DFT results

Crystal & Space group & System & Method & Electron-phonon resistivity at 300 K [μΩ cm] \\
\hline
Li$_2$Rh$_3$As & P$\bar{3}$m1 & - & r2SCAN meta-GGA & 8.1 \\
L12 TiIr$_3$ & - & - & r2SCAN meta-GGA & 12.8 \\
ZnSc$_2$Hf & P4/mmm & with the lattice vectors of MgSc$_2$Hf & r2SCAN meta-GGA & 81.8 \\
ScAg5Si & P4/mmm & - & r2SCAN meta-GGA & 22.7 \\
IrGa$_2$ & P$\bar{6}$2m & - & DFT (PBEsol) & 21.8 \\
TaNb$_2$CN$_2$ & Cm & - & r2SCAN meta-GGA & 26.2 \\
Ta$_3$V$_3$N$_4$ & P4mm & - & DFT (PBEsol) & 31.4 \\
Zr$_2$TiN$_3$ & Immm & - & DFT (PBEsol) & 18.1 \\